When Tl4La3NpS8 (space group R-3m) is calculated with r2SCAN+rVV10 shifted to the HSE06 gap, the calculated absorption onset energy minus bandgap is 0.02 eV, the direct-transition absorption onset at α = 10 × 10⁴ cm⁻¹ is 2.75 eV, the direct absorption coefficient at 589 nm is 0.00 per μm and the maximum theoretical PV efficiency for a 0.5-micrometer-thick absorber (direct absorption only) is 13.4 %.
We ran r2SCAN shifted to the HSE06 gap on Li2ThP2 (space group P-3m1) and found that its calculated absorption onset energy minus bandgap is 0.26 eV, its direct-transition absorption onset at α = 10 × 10⁴ cm⁻¹ is 2.14 eV, its direct absorption coefficient at 589 nm is 7.5 per μm and its maximum theoretical PV efficiency for a 0.5-micrometer-thick absorber (direct absorption only) is 19.4 %.
When Al2SbAs (space group I-42d) is calculated with r2SCAN+rVV10 shifted to the HSE06 gap, the calculated absorption onset energy minus bandgap is 0.81 eV, the direct-transition absorption onset at α = 10 × 10⁴ cm⁻¹ is 3.07 eV, the direct absorption coefficient at 589 nm is 0.00 per μm and the maximum theoretical PV efficiency for a 0.5-micrometer-thick absorber (direct absorption only) is 6.5 %.
We ran r2SCAN shifted to the HSE06 gap on CaCm<sub>2</sub>H<sub>8</sub> (space group Immm) and found that its calculated absorption onset energy minus bandgap is 0.76 eV, its direct-transition absorption onset at α = 10 × 10⁴ cm⁻¹ is 1.83 eV, its direct absorption coefficient at 589 nm is 15 per μm and its maximum theoretical PV efficiency for a 0.5-micrometer-thick absorber (direct absorption only) is 13.2 %.